Simulation summary

Task: estimate the r2SCAN+rVV10 result for tetragonal In4SbS3 in I4/mmm.
Answer: volume of the unit cell 375.0 Å³ and number of atoms in the cell 16

Q: What does DFT (LDA) give for rocksalt ZrC?
A: The volume of the unit cell is 100.0 Å³, the number of atoms in the cell is 8 and the volume per atom is 12.50 Å³.

Task: estimate the r2SCAN+U result for monoclinic W2CrAlO8 in P2/c.
Answer: volume of the unit cell 246.7 Å³ and number of formula units Z 2

Q: What does r2SCAN+rVV10 give for monoclinic Tl3S2 in P21?
A: The volume of the unit cell (Z = 4) is 574.0 Å³.

Q: What does GFN1-xTB (tight binding) give for rhombohedral Co3RuSi8 in R-3m?
A: The volume of the unit cell (hexagonal axes) is 518.3 Å³ and the number of atoms in the cell is 36.

Task: estimate the RPBE result for hexagonal Co3Zr3Ge2Si in P-6 (remark: doubtful).
Answer: volume of the unit cell (Z = 1) 141.1 Å³

Task: estimate the DFT (r2SCAN) result for rhombohedral CuRh2Sr in R3m.
Answer: volume of the unit cell (hexagonal axes, 12 atoms) 252.8 Å³

Task: estimate the MACE-MPA-0 (machine-learned potential) result for AgTlSe2 in I-4m2.
Answer: volume of the unit cell 207.1 Å³, number of atoms in the cell 8 and volume per atom 25.89 Å³

Task: estimate the DFT (r2SCAN) result for orthorhombic Pd3Mg in Pmmn.
Answer: volume of the unit cell 122.4 Å³ and number of formula units Z 2

Task: estimate the DFT (r2SCAN) result for Y5Pt2 in C2/c.
Answer: volume of the unit cell 764.4 Å³ and number of atoms in the cell 28

Task: estimate the DFT-PBE result for rhombohedral AlAgSSe in R3m.
Answer: volume of the unit cell (hexagonal axes, Z = 3) 289.4 Å³

Task: estimate the rev-vdW-DF2 result for monoclinic WTaS2Se2 in Pm.
Answer: volume of the unit cell 239.9 Å³ and number of formula units Z 2